When NiGeS in Pca21 is calculated with r2SCAN, the average QTAIM charge of Ni is 0.16 e, the average QTAIM charge of Ge is 0.53 e and the average QTAIM charge of S is -0.69 e.
We ran r2SCAN+rVV10 on C5H6Br2S5 in P-1, #2 and found that its average QTAIM charge of C is -0.32 e, its average QTAIM charge of H is 0.08 e, its average QTAIM charge of S is 0.36 e and its average QTAIM charge of Br is -0.34 e.
We ran r2SCAN on Ca3RhCu in Pmmn, #59 and found that its average QTAIM charge of Ca is 1.24 e, its average QTAIM charge of Rh is -2.24 e and its average QTAIM charge of Cu is -1.47 e.
When LiTl2PaTe4 in P2/m, #10 is calculated with r2SCAN+rVV10, the average QTAIM charge of Li is 0.90 e, the average QTAIM charge of Tl is 0.47 e, the average QTAIM charge of Pa is 1.87 e and the average QTAIM charge of Te is -0.93 e.
We ran r2SCAN on RhAg8 in I4/mmm, #139 and found that its average QTAIM charge of Rh is -0.24 e and its average QTAIM charge of Ag is 0.03 e.
We ran r2SCAN on HfTiN in Pmn21 and found that its average QTAIM charge of Hf is 0.85 e, its average QTAIM charge of Ti is 1.16 e and its average QTAIM charge of N is -2.01 e.
When CaLa5Mg4 in P4/mmm is calculated with r2SCAN, the average QTAIM charge of La is 0.44 e and the average QTAIM charge of Mg is -0.71 e.
We ran r2SCAN+rVV10 on UO2Br2·3H2O in P21/c and found that its average QTAIM charge of U is 3.00 e, its average QTAIM charge of O is -1.10 e, its average QTAIM charge of H is 0.63 e and its average QTAIM charge of Br is -0.62 e.
We ran r2SCAN on MgCu2In in Fm-3m, #225 and found that its average QTAIM charge of Mg is 1.59 e, its average QTAIM charge of Cu is -0.69 e and its average QTAIM charge of In is -0.21 e.
When Ni5Ga3Si2 in Cmcm, #63 is calculated with r2SCAN, the average QTAIM charge of Ni is -0.37 e, the average QTAIM charge of Ga is 0.38 e and the average QTAIM charge of Si is 0.36 e.
We ran r2SCAN on Sr2AuGa5 in Cmcm, #63 and found that its average QTAIM charge of Sr is 1.37 e, its average QTAIM charge of Au is -1.24 e and its average QTAIM charge of Ga is -0.30 e.
When LiLuP2S6 in C2/c, #15 is calculated with r2SCAN+rVV10, the average QTAIM charge of Li is 0.91 e, the average QTAIM charge of Lu is 2.00 e, the average QTAIM charge of P is 1.27 e and the average QTAIM charge of S is -0.91 e.
When KLiWF6 in C2/c, #15 is calculated with r2SCAN+U, the average QTAIM charge of K is 0.92 e, the average QTAIM charge of Li is 0.92 e, the average QTAIM charge of W is 2.73 e and the average QTAIM charge of F is -0.76 e.
When Ag5PTe4Br2 in Amm2 is calculated with r2SCAN+rVV10, the average QTAIM charge of Ag is 0.28 e, the average QTAIM charge of P is -0.22 e, the average QTAIM charge of Te is -0.03 e and the average QTAIM charge of Br is -0.54 e.
We ran r2SCAN+rVV10 on TlRaVS4 in P21/m and found that its average QTAIM charge of Tl is 0.69 e, its average QTAIM charge of Ra is 1.54 e, its average QTAIM charge of V is 1.59 e and its average QTAIM charge of S is -0.95 e.
When Hf3NiAl2C in Fd-3m, #227 is calculated with r2SCAN, the average QTAIM charge of Hf is 1.45 e, the average QTAIM charge of Ni is -2.64 e, the average QTAIM charge of Al is 0.31 e and the average QTAIM charge of C is -2.33 e.
When Pa7Tl in Fm-3m, #225 is calculated with r2SCAN, the average QTAIM charge of Pa is 0.16 e and the average QTAIM charge of Tl is -1.09 e.
We ran r2SCAN+rVV10 on Sc6SnBi2Te3 in C2/m, #12 and found that its average QTAIM charge of Sc is 1.54 e, its average QTAIM charge of Sn is -1.82 e, its average QTAIM charge of Bi is -1.59 e and its average QTAIM charge of Te is -1.41 e.
We ran r2SCAN+rVV10 on AgInSeS in Cc and found that its average QTAIM charge of Ag is 0.38 e, its average QTAIM charge of In is 1.24 e, its average QTAIM charge of Se is -0.74 e and its average QTAIM charge of S is -0.88 e.
When Mn2Pd2Au in C2/m, #12 is calculated with r2SCAN, the average QTAIM charge of Mn is 0.85 e, the average QTAIM charge of Pd is -0.51 e and the average QTAIM charge of Au is -0.70 e.
When NpOI in P4/nmm is calculated with r2SCAN+rVV10, the average QTAIM charge of Np is 2.02 e, the average QTAIM charge of O is -1.35 e and the average QTAIM charge of I is -0.68 e.
When Y2Rh5GaB2 in P4/mbm, #127 is calculated with r2SCAN, the average QTAIM charge of Y is 1.69 e, the average QTAIM charge of Rh is -0.66 e, the average QTAIM charge of Ga is 0.30 e and the average QTAIM charge of B is -0.19 e.
We ran r2SCAN+rVV10 on C12H15N3O in P-1, #2 and found that its average QTAIM charge of C is 0.23 e, its average QTAIM charge of H is 0.10 e, its average QTAIM charge of O is -1.27 e and its average QTAIM charge of N is -1.01 e.
When CuPuSnS3 in P21/m, #11 is calculated with r2SCAN, the average QTAIM charge of Cu is 0.43 e, the average QTAIM charge of Pu is 1.79 e, the average QTAIM charge of Sn is 1.08 e and the average QTAIM charge of S is -1.10 e.
We ran r2SCAN on RhCu5Al6 in Cmmm, #65 and found that its average QTAIM charge of Rh is -2.96 e, its average QTAIM charge of Cu is -1.38 e and its average QTAIM charge of Al is 1.64 e.
When CeTbSe2S in Cmcm, #63 is calculated with r2SCAN+rVV10, the average QTAIM charge of Ce is 1.85 e, the average QTAIM charge of Tb is 1.90 e, the average QTAIM charge of Se is -1.23 e and the average QTAIM charge of S is -1.28 e.
We ran r2SCAN on Zr3Al in Pmmn, #59 and found that its average QTAIM charge of Zr is 0.39 e and its average QTAIM charge of Al is -1.18 e.
When UW4C4 in P4/m, #83 is calculated with r2SCAN, the average QTAIM charge of U is 1.82 e, the average QTAIM charge of W is 1.19 e and the average QTAIM charge of C is -1.65 e.
When Nb3Rh4Zn in Pmma, #51 is calculated with r2SCAN, the average QTAIM charge of Nb is 1.15 e, the average QTAIM charge of Rh is -0.91 e and the average QTAIM charge of Zn is 0.18 e.
We ran r2SCAN on NiPd2Sn6 in P21/c, #14 and found that its average QTAIM charge of Ni is -0.47 e, its average QTAIM charge of Pd is -0.69 e and its average QTAIM charge of Sn is 0.31 e.
We ran r2SCAN+rVV10 on C12H8O14Sr2 in P-1, #2 and found that its average QTAIM charge of Sr is 1.71 e, its average QTAIM charge of H is 0.50 e, its average QTAIM charge of C is 0.86 e and its average QTAIM charge of O is -1.27 e.
We ran r2SCAN+rVV10 on Rb2BeSiTe4 in Fddd, #70 and found that its average QTAIM charge of Rb is 0.82 e, its average QTAIM charge of Be is 1.54 e, its average QTAIM charge of Si is 1.04 e and its average QTAIM charge of Te is -1.06 e.